* C4H2Cl2N4O3 in P21/c: r²SCAN+rVV10 hole mass (at 7° from c) 10 m_e, hole mass (along b) 13 m_e, hole mass (at 7° from the normal to the bc plane) 40 m_e
* orthorhombic KPaPdSe3 in Cmcm, #63: r²SCAN+rVV10 hole mass (along a) 0.68 m_e, hole mass (along c) 3.2 m_e
* monoclinic F7Hg3K in C2/m, #12: r²SCAN hole mass (at 5° from [101]) 2.1 m_e, hole mass (along b) 5.0 m_e, hole mass (at 8° from [10−1]) 10 m_e
* monoclinic O6SbSmSr2 in P2_1/c, #14: r²SCAN hole mass (along b) 5.8 m_e, hole mass (at 6° from a) 7.0 m_e, hole mass (at 6° from the normal to the ab plane) 7.8 m_e
* triclinic O7Si2V2 in P-1, #2: r²SCAN+U hole mass (at 8° from b) 5.2 m_e, hole mass (at 10° from the normal to the bc plane) 7.5 m_e
* C18H16N14O2Zn in P-1: r²SCAN+rVV10 hole mass (at 3° from [111]) 2.1 m_e, hole mass (at 10° from [11−1]) 11 m_e
* rhombohedral Ce3K3PaS8 in R-3m, #166: r²SCAN+rVV10 hole mass (in the ab plane) 27 m_e
* orthorhombic GaNa3P2 in Ibam, #72: r²SCAN hole mass (along c) 0.57 m_e, hole mass (along b) 1.8 m_e, hole mass (along a) 3.7 m_e
* K2PaU2S6 in C2/m: r²SCAN+rVV10 hole mass (at 2° from a) 8.5 m_e, hole mass (along b) 9.5 m_e, hole mass (at 2° from the normal to the ab plane) 48 m_e
* monoclinic Cu3O16P4Sr3 in C2/c, #15: r²SCAN hole mass (along b) 1.5 m_e
* triclinic C13H11ClO3S in P-1, #2: r²SCAN+rVV10 hole mass (at 2° from a) 1.7 m_e, hole mass (at 12° from c) 28 m_e
* rhombohedral K2O9Si3Ti in R3, #146: r²SCAN hole mass (in the ab plane) 7.8 m_e, hole mass (along c) 11 m_e